Calculations on Ca2ScSbO6 (I4/m) with DFT (PBEsol) yield a cell volume of 245.5 Å³ and a number of atoms in the cell of 20.
With DFT (PBEsol), we obtain for KAlTe2 (I4/mcm) a cell volume of 499.2 Å³ and a number of formula units Z of 4.
Calculations on PtAu (R-3m, #166) with TPSS yield a unit-cell volume (hexagonal axes) of 97.82 Å³ and a number of formula units Z of 3.
With r2SCAN meta-GGA, we obtain for ordered ScZr3As0.5P1.5 (Amm2, #38) a unit cell volume (24 atoms) of 452.5 Å³.
Calculations on niobium gallium carbide MAX phase with DFT (PBE) yield a unit cell volume of 116.4 Å³ and a number of formula units Z of 2.
With DFT (PBEsol), we obtain for ordered Mg0.6Cd0.2Hg0.2Se0.2Te0.8 (P1, #1) a unit cell volume of 322.5 Å³ and a number of atoms in the cell of 10.
With PBE+D3(BJ), we obtain for beta-TeO2 (Pbca) a unit cell volume (Z = 8) of 364.6 Å³.
Calculations on LaNiRhSn2 (P4/nmm, #129) with PET-OMat-S (machine-learned potential) yield a cell volume V (Z = 2) of 212.1 Å³.
Calculations on SrNiCr3O8 (R-3m, #166) with PBE+U yield a unit cell volume (hexagonal axes, 39 atoms) of 542.1 Å³.
Calculations on NaAg3Th2O6 (C2/m, #12) with r2SCAN meta-GGA yield a conventional cell volume (24 atoms) of 442.6 Å³.
Calculations on Mg2ZnO3 (Cmmm, #65) with DFT (PBEsol) yield a cell volume V of 227.5 Å³ and a number of formula units Z of 4.
With rev-vdW-DF2, we obtain for SiS2 (R3m) a cell volume (hexagonal axes) of 160.6 Å³ and a number of formula units Z of 3.
Calculations on AgCu2Sn (Ama2, #40) with PET-OMat-S (machine-learned potential) yield a conventional cell volume of 260.5 Å³, a number of atoms in the cell of 16 and a volume per atom of 16.28 Å³.
With SOGGA, we obtain for Zr3TiSe8 (Cmmm, #65) a volume of the unit cell of 591.6 Å³ and a number of formula units Z of 2.
With HSE06 hybrid DFT, we obtain for Sr3Sc2O6 (Cmcm, #63) a unit cell volume (Z = 4) of 659.6 Å³.
With DFT (PBEsol), we obtain for B2NSb (R3m, #160) a unit-cell volume (hexagonal axes) of 284.4 Å³ and a number of atoms in the cell of 24.
Calculations on Ru2Co2NiSi10 (R3m, #160) with r2SCAN meta-GGA yield a volume of the unit cell (hexagonal axes, Z = 3) of 607.3 Å³ and a volume per atom of 13.50 Å³.
With r2SCAN meta-GGA, we obtain for ReZn (P6_3/mmc, #194) a unit cell volume of 121.0 Å³ and a number of formula units Z of 4.
Calculations on α-MoO3 (Pnma) with DFT-LDA yield a unit cell volume (16 atoms) of 190.0 Å³ and a volume per atom of 11.88 Å³.
With r²SCAN+U, we obtain for LiV(PO4)F2 (P-1, #2) a volume of the unit cell (18 atoms) of 259.6 Å³.
With r²SCAN+rVV10, we obtain for GeNbO3F (P2_1/c, #14) a cell volume V (Z = 4) of 327.6 Å³ and a volume per atom of 13.65 Å³.
Calculations on manganese distannide (MnSn2) (I4/mcm, #140) with r2SCAN meta-GGA yield a unit cell volume of 252.8 Å³, a number of formula units Z of 4 and a volume per atom of 21.07 Å³.
With DFT (PBEsol), we obtain for Mg3V2O8 (Cmce) a cell volume of 573.2 Å³ and a number of formula units Z of 4.
Calculations on YScRuAg (P4mm, #99) with r2SCAN meta-GGA yield a cell volume (4 atoms) of 79.60 Å³.